First-principles data

Q: What does rSCAN give for LaSH in P6̄m2?
A: The unit-cell volume (3 atoms) is 55.05 Å³.

Q: What does DFT (r2SCAN) give for CdAg₂SiTeS₃ in Cm?
A: The unit-cell volume (16 atoms) is 387.2 Å³ and the volume per atom is 24.20 Å³.

Q: What does DFT (PBE) give for CuAu-ordered Ga₂PAs in P4̄m2?
A: The unit-cell volume is 88.94 Å³ and the number of formula units Z is 1.

Q: What does DFT (r2SCAN) give for Rh₇Ba₃Si₂ in R3̄m?
A: The unit-cell volume (hexagonal axes, Z = 3) is 685.4 Å³.

Task: estimate the DFT (r2SCAN) result for AgAuSn in F-43m.
Answer: unit-cell volume (12 atoms) 268.1 Å³

Task: estimate the PET-OMat-S+D3(BJ) (machine-learned potential) result for Ga₃TlGe₄Te₄ in Cm.
Answer: unit-cell volume (Z = 2) 686.6 Å³ and volume per atom 28.61 Å³

Q: What does r²SCAN+rVV10 give for AsS5F in P1?
A: The unit-cell volume is 159.5 Å³, the number of atoms in the cell is 7 and the volume per atom is 22.79 Å³.

Q: What does DFT (r2SCAN) give for Heusler Ni₂LiGe in Fm3̄m?
A: The unit-cell volume is 177.1 Å³ and the number of formula units Z is 4.

Q: What does PET-OMAD-S (machine-learned potential) give for Na2TiO3 in C2/c?
A: The unit-cell volume (Z = 8) is 525.7 Å³.

Q: What does r²SCAN+U+rVV10 give for VTiCl₄ in P2/m?
A: The unit-cell volume is 133.4 Å³ and the number of formula units Z is 1.

Task: estimate the DFT (r2SCAN) result for Sr2PdPt4Ge3 in P-4m2.
Answer: unit-cell volume (10 atoms) 197.1 Å³ and volume per atom 19.71 Å³

Task: estimate the PET-OMat-S (machine-learned potential) result for ReWO₆ in P4/mmm.
Answer: unit-cell volume 112.1 Å³ and number of formula units Z 1

Task: estimate the DFT (r2SCAN) result for Fe₅ZrB₂ in Immm.
Answer: unit-cell volume (16 atoms) 178.9 Å³

Task: estimate the DFT (r2SCAN) result for RhCoMg₂Sb₂ in Ibam.
Answer: unit-cell volume 454.3 Å³ and number of formula units Z 4

Q: What does MACE-MPA-0 (machine-learned potential) give for Al₂GeSiO₇ in Cm?
A: The unit-cell volume (22 atoms) is 237.1 Å³.

Task: estimate the DFT (PBEsol) result for rock-salt RbBr in Fm3̄m.
Answer: unit-cell volume (8 atoms) 320.3 Å³